Within DFT-PBEsol, AlInScN$_3$ in #107 is found to have a unit cell volume of 130.4 Å³ and a number of formula units Z of 2.
Ir$_3$TaO$_8$ in #148 was studied in vdW-DF-C09, where its unit cell volume (hexagonal axes, Z = 3) equals 357.4 Å³ and its volume per atom equals 9.926 Å³.
Within r2SCAN+D3(BJ)-ATM+SOC, AuPt$_2$La in #123 is found to have a unit cell volume (Z = 1) of 77.17 Å³.
Within DFT-HSE06, NiCaAsN in #129 is found to have a unit cell volume of 117.3 Å³, a number of formula units Z of 2 and a volume per atom of 14.66 Å³.
BiAuLi$_2$ in #216 was studied in DFT-PBEsol, where its unit cell volume equals 301.3 Å³ and its number of formula units Z equals 4.
Within DFT-r2SCAN, TiZrSe4 in Imma is found to have a unit cell volume of 591.8 Å³ and a number of atoms in the cell of 24.
CdSrBa$_4$O$_6$ in #47 was studied in PBE+D3, where its unit cell volume (Z = 1) equals 229.6 Å³.
Within DFT-PBE, bcc Sn in #229 is found to have a unit cell volume of 54.74 Å³ and a number of atoms in the cell of 2.
RuTi$_2$TaO$_8$ in #47 was studied in DFT-r2SCAN, where its unit cell volume (Z = 1) equals 130.9 Å³.
LaGaO3 in Imma was studied in DFT-HSE06, where its unit cell volume (Z = 4) equals 235.2 Å³.
Within DFT (LDA), V$_3$NbC$_4$ in #221 is found to have a unit cell volume (Z = 1) of 73.71 Å³.
chalcopyrite AlLiTe$_2$ was studied in HSEsol, where its unit cell volume (16 atoms) equals 467.5 Å³ and its volume per atom equals 29.22 Å³.
In2S3 in C2/m was studied in DFT-r2SCAN, where its unit cell volume equals 464.6 Å³ and its number of formula units Z equals 4.
Within DFT-PBE, Th3In4 in R-3 is found to have a unit cell volume (hexagonal axes, 42 atoms) of 1210 Å³.
CsK3Cu3Ag in Pmm2 was studied in PET-OMAD-S (machine-learned potential), where its unit cell volume (8 atoms) equals 266.8 Å³ and its volume per atom equals 33.35 Å³.
Within AM05, In$_3$Gd in #221 is found to have a unit cell volume of 96.68 Å³, a number of formula units Z of 1 and a volume per atom of 24.17 Å³.
CrWCN in #119 was studied in PET-OMat-S (machine-learned potential), where its unit cell volume equals 155.4 Å³ and its number of atoms in the cell equals 16.
AlPtU in #189 was studied in DFT-r2SCAN, where its unit cell volume (Z = 3) equals 179.1 Å³ and its volume per atom equals 19.90 Å³.
CoMo$_2$As$_3$ in #194 was studied in DFT-r2SCAN, where its unit cell volume equals 183.4 Å³ and its number of formula units Z equals 2.
Within DFT (LDA), SnGeC$_4$ in #156 is found to have a unit cell volume (12 atoms) of 126.3 Å³.
Within DFT-r2SCAN, NiSiGe in #216 is found to have a unit cell volume (Z = 4) of 170.1 Å³.
Within SevenNet-0+D3(BJ) (machine-learned potential), MgSn3O4 in I4mm is found to have a unit cell volume (Z = 2) of 282.5 Å³.
GaCd$_2$Ag in #160 was studied in SOGGA, where its unit cell volume (hexagonal axes) equals 221.8 Å³ and its number of atoms in the cell equals 12.
cubic Rb$_2$TeI$_6$ was studied in DFT-r2SCAN, where its unit cell volume equals 1633 Å³, its number of formula units Z equals 4 and its volume per atom equals 45.37 Å³.
CaCu2O4 in P-1 was studied in DFT-r2SCAN, where its unit cell volume (Z = 1) equals 92.82 Å³ and its volume per atom equals 13.26 Å³.
BiAgBaSe$_3$ in #11 was studied in PET-MAD-S 1.6 (machine-learned potential), where its unit cell volume equals 351.6 Å³ and its number of formula units Z equals 2.
Al$_6$Cu$_3$Ag in #156 was studied in PET-OMat-S (machine-learned potential), where its unit cell volume (Z = 1) equals 157.2 Å³.
InAg in #221 was studied in DFT-r2SCAN, where its unit cell volume equals 41.61 Å³ and its number of atoms in the cell equals 2.
Within DFT-r2SCAN, LaB$_6$ in #221 is found to have a unit cell volume of 71.61 Å³ and a number of atoms in the cell of 7.
Within DFT-r2SCAN, ThCe$_2$O$_6$ in #71 is found to have a unit cell volume (18 atoms) of 248.9 Å³.
Within r2SCAN+U, RbFeInF6 in C2 is found to have a unit cell volume (Z = 2) of 326.2 Å³.
Within DFT (LDA), Mo$_2$Ti$_3$ in #139 is found to have a unit cell volume (Z = 2) of 152.1 Å³.